Computed values

1. rhombohedral Cs<sub>3</sub>KBeBi<sub>2</sub> intermetallic (R3m): DFT-HSE06 maximum zone-centre vibrational frequency of the computational cell 652.2 1/cm, mixing energy relative to Cs<sub>4</sub>BeBi<sub>2</sub> and K<sub>4</sub>BeBi<sub>2</sub> in the R-3m structure 13.35 meV atom⁻¹
2. tetragonal cobalt gallium selenide (CoGa<sub>2</sub>Se<sub>4</sub>) (I-42m): DFT-PBEsol maximum zone-centre vibrational frequency of the computational cell 274.1 1/cm, largest on-site spin moment 2.026 Bohr magnetons
3. cubic CoSbTe (P2<sub>1</sub>3): DFT-HSE06 maximum zone-centre vibrational frequency of the computational cell 265.9 1/cm
4. orthorhombic BaScAgS<sub>2</sub>Te (Cmcm): SevenNet-0 (machine-learned potential) maximum zone-centre vibrational frequency of the computational cell 243.4 1/cm
5. orthorhombic CaMgAgLa intermetallic (Imm2): PET-OMAD-S (machine-learned potential) maximum zone-centre vibrational frequency of the computational cell 206.5 1/cm, mixing energy relative to CaMg<sub>2</sub>La and CaAg<sub>2</sub>La in the Fm-3m structure 28.11 meV atom⁻¹
6. K2PdCd2Cl8 (C2/m): MACE-MPA-0 (machine-learned potential) maximum zone-centre vibrational frequency of the computational cell 332.0 1/cm
7. rhombohedral rubidium tin bromide (RbSnBr<sub>3</sub>) (R-3c): DFT-PBEsol maximum zone-centre vibrational frequency of the computational cell 150.9 1/cm
8. orthorhombic calcium tin lead sulfide (CaSn<sub>2</sub>Pb<sub>2</sub>S<sub>5</sub>) (Imm2): PET-MAD-S 1.6 (machine-learned potential) maximum zone-centre vibrational frequency of the computational cell 251.3 1/cm
9. rhombohedral strontium zirconium nitride (SrZrN<sub>2</sub>) (R-3m): DFT-PBEsol maximum zone-centre vibrational frequency of the computational cell 586.8 1/cm
10. triclinic Sc<sub>2</sub>Cl<sub>2</sub>I<sub>3</sub>Br (P1): HSE06+D3 maximum zone-centre vibrational frequency of the computational cell 315.9 1/cm, mixing energy relative to ScClI<sub>2</sub> and ScClBr<sub>2</sub> in the C2/m structure 2.705 meV atom⁻¹
11. rhombohedral rubidium dichloroiodide (RbICl<sub>2</sub>) (R-3m): DFT-r2SCAN maximum zone-centre vibrational frequency of the computational cell 263.3 1/cm
12. MgIn2SeSTe2 (P1): DFT-r2SCAN maximum zone-centre vibrational frequency of the computational cell 315.1 1/cm, mixing energy relative to MgIn<sub>2</sub>Se<sub>2</sub>Te<sub>2</sub> and MgIn<sub>2</sub>S<sub>2</sub>Te<sub>2</sub> in the C2 structure 0.280 meV atom⁻¹
13. triclinic ZnTlAlSeS<sub>2</sub>Te (P1): DFT-HSE06 maximum zone-centre vibrational frequency of the computational cell 426.6 1/cm, mixing energy relative to ZnTlAlSe<sub>3</sub>Te and ZnTlAlS<sub>3</sub>Te in the P1 structure -0.431 meV atom⁻¹
14. monoclinic CsRbLi<sub>2</sub>BrCl<sub>3</sub> (Cm): DFT-HSE06 maximum zone-centre vibrational frequency of the computational cell 350.8 1/cm, mixing energy relative to CsRbLi<sub>2</sub>Br<sub>4</sub> and CsRbLi<sub>2</sub>Cl<sub>4</sub> in the Amm2 structure 8.988 meV atom⁻¹
15. hexagonal boron phosphide (BP) (P6<sub>3</sub>/mmc): r2SCAN+rVV10 maximum zone-centre vibrational frequency of the computational cell 975.2 1/cm
16. cubic Li<sub>3</sub>SO<sub>4</sub>F (P-43m): DFT-r2SCAN maximum zone-centre vibrational frequency of the computational cell 1139 1/cm
17. tetragonal hafnium zirconium iridium arsenide (HfZrIr<sub>2</sub>As<sub>2</sub>) (P-4m2): DFT-PBEsol maximum zone-centre vibrational frequency of the computational cell 246.1 1/cm, mixing energy relative to ZrIrAs and HfIrAs in the F-43m structure -0.316 meV atom⁻¹
18. Rb2MnI4 (I4/mmm), -0.75% biaxial strain in the (001) plane: MACE-MPA-0 (machine-learned potential) maximum zone-centre vibrational frequency of the computational cell 148.7 1/cm, strain energy 0.499 meV atom⁻¹, ⟨σ<sub>∥</sub>⟩ (tension positive) -0.240 GPa
19. triclinic Ba<sub>2</sub>CaB<sub>2</sub>Se<sub>5</sub>S (P1): DFT-HSE06 maximum zone-centre vibrational frequency of the computational cell 830.7 1/cm, mixing energy relative to Ba<sub>2</sub>CaB<sub>2</sub>S<sub>6</sub> and Ba<sub>2</sub>CaB<sub>2</sub>Se<sub>6</sub> in the C2/m structure 1.626 meV atom⁻¹
20. triclinic Be<sub>2</sub>Zn<sub>3</sub>CdSeS<sub>3</sub>Te<sub>2</sub> (P1): DFT-PBEsol maximum zone-centre vibrational frequency of the computational cell 520.5 1/cm, mixing energy relative to Be<sub>2</sub>Zn<sub>3</sub>CdSe<sub>4</sub>Te<sub>2</sub> and Be<sub>2</sub>Zn<sub>3</sub>CdS<sub>4</sub>Te<sub>2</sub> in the P1 structure 9.130 meV atom⁻¹
21. tetragonal barium strontium bismuth oxide (Ba<sub>2</sub>Sr<sub>2</sub>Bi<sub>2</sub>O) (I4/mmm): DFT-HSE06 maximum zone-centre vibrational frequency of the computational cell 217.9 1/cm